According to PET-OMat-S (machine-learned potential), MnP-type NiGe has a volume of the unit cell (8 atoms) of 109.1 Å³ and a volume per atom of 13.64 Å³.
According to SevenNet-l3i5 (machine-learned potential), TiTaC (R3m) has a cell volume V (hexagonal axes) of 123.2 Å³ and a number of formula units Z of 3.
At the BLYP level, Magnéli phase Ti4O7 shows a unit-cell volume (22 atoms) of 243.1 Å³.
At the MS-B86bl level, Pd7 Ti1 (P-6m2, No. 187) shows a unit cell volume of 118.2 Å³ and a number of formula units Z of 1.